First-principles data

[r²SCAN] LiP₄N₇ (Pmn2₁): convex hull distance ΔE_hull = 17 meV per atom, energy of cohesion = 4.65 eV/atom, D_calc = 2.77 g/cc
[GGA-PBEsol] Ni2Fe2CoPd2 (Pm): D_calc = 9.848 g/cc, mean distance to the closest neighbouring atom = 2.479 angstrom, unit-cell parameter a = 4.462 angstrom, b-axis lattice constant = 2.594 angstrom, length of lattice vector c = 14.69 angstrom, conventional-cell β = 96.64 °
[r²SCAN] InNbO₄ (Pnc2) (remark: signs depend on the cell's orientation): r33^ion = 5.82 pm/V, r42^ion = 5.71 pm/V, r23^ion = 2.59 pm/V, r13^ion = 2.39 pm/V, r51^ion = 1.76 pm/V
[r²SCAN] Pd₁₅CuZn₄ (P4/mmm): mean imaginary part of the interband dielectric function from 800 to 2500 nm = 38
[r2SCAN+rVV10] NaSrInCl6 (P-31c): occupation n_5s per In atom = 0.8, indium 5s band centre (filled states only, valence band top at zero) = -5.88 eV, occupation n_5p per In atom = 1.4, occupation n_3p per Cl atom = 5.6, chlorine 3p band centre (filled states only, valence band top at zero) = -1.19 eV
[r²SCAN] Mg₂Ga₃ (P4/mbm): unscreened Drude plasma energy = 7.68 eV, smallest principal Drude plasma energy ħω_p = 7.43 eV, lowest-energy plasmon = 13.35 eV, plasmonic FOM (−Re ε/Im ε) at 633 nm = 0.49, solar absorptivity of the opaque material = 22 %, light transmittance τv of a 10 nm layer = 10 %
[r²SCAN] La₃Sn₅ (Cmcm), Va_La (q = 0), Wyckoff 4c, x = 0, y = 0.14, z = 0.25, lanthanum-rich: unrelaxed E_form = 2.84 eV
[r2SCAN+rVV10] K₂InNpCl₆ (C2/m): volume per atom = 33 A^3/atom
[PBEsol+DMFT] L12 Pt₃Ag, Ti_Ag, 1-in-8 replacement: max. long-lived d moment (PM state) = 0.051 Bohr magnetons, maximum instantaneous local moment of a d shell = 1.540 Bohr magnetons
[r²SCAN] Ru₂Ga₃ (I4/mmm): Ru–Ga nearest-neighbor distance = 2.56 angstrom
[r2SCAN+rVV10] HfO(C2O4) (R-3m): net spin moment = 0.0 μB/atom
[r²SCAN] Ca₂Pt₇GaSi₃ (I4̄m2): stiffness coefficient c11 = 221 GPa, stiffness coefficient c12 = 119 GPa, stiffness coefficient c13 = 125 GPa, stiffness coefficient c33 = 220 GPa, stiffness coefficient c44 = 53.1 GPa, stiffness coefficient c66 = 70.7 GPa
[HSE06+D3(BJ)] C₂H₂Cl₄ (P2₁/c): calculated bandgap energy = 6.7 eV
[HSE12] Ti₃MoCo₂Si₂Ge (Pm): calculated bandgap energy = 0.0 eV
[r²SCAN] Dy₂Fe₁₇C₃ (R3̄m): K0 = 154 GPa
[r²SCAN] Zr7B8N3 (R3m): rigidity modulus = 208.4 GPa, E = 489 GPa
[HSE] ZrTa₂W₃ (P4/mmm): ΔHf = 0.1 eV/atom
[r²SCAN] Zr₂Au₃Al₂ (C2/m): mean atoms-in-molecules (AIM) basin volume for Zr = 15.8 Å3, mean atoms-in-molecules (AIM) basin volume for Au = 25.2 Å3, mean atoms-in-molecules (AIM) basin volume for Al = 9.9 Å3
[HSE06+D3(BJ)] Ti₂SnSe₆ (P3̄m1) (remark: without LO-TO splitting): highest phonon wavenumber at q = 0 (without LO–TO splitting) = 325 cm^-1
[r²SCAN] B₃₀Fe₇₀ metallic glass (remark: a learned potential made the glass; this method failed its lab check): vibrational contribution to the thermal conductivity at room temperature = 0.87 W/(m·K)
[r²SCAN] FrRbCuAgTe₂ (C2/m): volume per atom = 35 A^3/atom
[r2SCAN+rVV10] C₂₂H₁₆Cl₂N₆O₄ (P1̄): mean atoms-in-molecules (AIM) basin volume for C = 9.4 Å3, mean atoms-in-molecules (AIM) basin volume for H = 5.2 Å3, mean atoms-in-molecules (AIM) basin volume for O = 16.6 Å3, mean atoms-in-molecules (AIM) basin volume for N = 18.5 Å3, mean atoms-in-molecules (AIM) basin volume for Cl = 27.3 Å3
[r²SCAN] BaRhAl₂ (Cmcm): volume per atom = 24 A^3/atom
[r²SCAN] Mg₂CrRh₃ (Cmmm): stiffness coefficient c11 = 269 GPa, stiffness coefficient c12 = 74.7 GPa, stiffness coefficient c13 = 105 GPa, stiffness coefficient c22 = 268 GPa, stiffness coefficient c23 = 106 GPa, stiffness coefficient c33 = 219 GPa
[PBE0] Ca₃GeF₂ (Cmcm), fixed Ca₃SnF₂ cell: calculated bandgap energy = 1.7 eV
[r²SCAN] BaRh₁₂Si₆ (R3̄m): resistivity–mean free path product along the worst axis = 18.9 ×10⁻¹⁶ Ω m²
[r²SCAN] Zr₂Ru (P4/mmm): resistivity–mean free path product along the worst axis = 21.2 ×10⁻¹⁶ Ω m²
[r2SCAN+rVV10] Cs₂Np₂ZrSe₆ (C2/m): energy of cohesion = 4.80 eV/atom, D_calc = 5.74 g/cc, formation energy per atom including spin-orbit coupling = -1.706 eV/atom
[r²SCAN] La₃ZnAlS₇ (P6₃): maximum phonon frequency = 487 cm^-1, highest LO phonon frequency at Γ = 487 cm^-1, DOS-weighted average phonon frequency ωav = 202 cm^-1, equivalent Debye temperature for the first phonon frequency moment = 388 K, largest gap in the phonon spectrum = 63 cm^-1, zero-point energy correction = 37.6 meV per atom
[r2SCAN+rVV10] MgTe (P6₃/mmc): average electron effective mass = 0.26 m_0
[r2SCAN+rVV10] SrLa3Se4 (Cmmm): volume per atom = 28 A^3/atom
[r²SCAN] zircon LuVO₄, 2p core orbital of vanadium, reference: vanadium, in space group 229: electron binding energy with the valence band edge Ev taken as zero = 514.25 eV, core-level shift (CLS) = 2.15 eV, initial-state component of the XPS chemical shift = 0.05 eV, relaxation contribution to the binding energy shift = 2.10 eV